Computed values

According to DFT-PBE, TaRuN2 in P3m1 has a unit cell volume of 50.46 Å³ and a number of atoms in the cell of 4. According to hybrid DFT (HSE06), NiSiO3 in R-3 has a unit-cell volume (hexagonal axes, Z = 6) of 260.8 Å³. According to rVV10, RbInS2 in C2/c has a cell volume (64 atoms) of 1932 Å³. At the DFT (LDA) level, LaAgTi2O6 in P4/mmm shows a conventional cell volume (Z = 1) of 113.0 Å³. According to r2SCAN+U+rVV10, MnPt3O7 in R-3 has a conventional cell volume (hexagonal axes, Z = 6) of 824.3 Å³. At the DFT (r2SCAN) level, Zr6PtPd in Pm-3 shows a unit cell volume (8 atoms) of 162.6 Å³ and a volume per atom of 20.32 Å³. According to DFT-PBEsol, TlSe-type TlInTe2 has a volume of the unit cell (16 atoms) of 503.7 Å³ and a volume per atom of 31.48 Å³. At the DFT-PBE level, SnGe2Te3 in P-3m1 shows a unit cell volume of 173.9 Å³ and a number of atoms in the cell of 6. According to r2SCAN+D3(BJ), Al2Si2O7 in C2/m has a cell volume of 213.3 Å³ and a number of formula units Z of 2. At the DFT-PBEsol level, LaCu2AsP in I4mm shows a unit cell volume (Z = 2) of 171.8 Å³ and a volume per atom of 17.18 Å³. At the DFT-PBE level, ordered Hf0.25Ti0.75O2 in P-4m2 shows a volume of the unit cell of 147.8 Å³ and a number of atoms in the cell of 12. According to DFT-PBEsol, ordered Zr0.5Ti0.5O2 in P-3m1 has a cell volume V (24 atoms) of 650.1 Å³. At the DFT (LDA) level, BaMg2PNO8 in P3 shows a volume of the unit cell (Z = 1) of 178.8 Å³. According to r2SCAN+U, MnO(OH) in Cm has a volume of the conventional unit cell (Z = 2) of 74.48 Å³. According to DFT (r2SCAN), Ni3Ga2Ge in P-3m1 has a unit cell volume of 72.46 Å³ and a number of atoms in the cell of 6. According to r2SCAN+rVV10, Rb2Cu2PdBr6 in C2/m has a conventional cell volume of 622.4 Å³ and a number of formula units Z of 2.